First-principles data

| Formula | Symmetry | Theory | Result |
|---|---|---|---|
| CaAg4 | I4/m | r²SCAN | energy above the convex hull 45 meV atom⁻¹; cohesive energy of the solid 2.86 eV per atom; N(E_F) 0.34 per eV per atom; γ_band 4.05 mJ/(mol K²); mass density 7.98 g/cc |
| Am2LaN3 | C2/m | r²SCAN | energy above the convex hull 27 meV atom⁻¹; cohesive energy of the solid 5.16 eV per atom; N(E_F) 0.51 per eV per atom; γ_band 7.26 mJ/(mol K²); mass density 11.19 g/cc; formation energy per atom including spin-orbit coupling -1.424 eV per atom |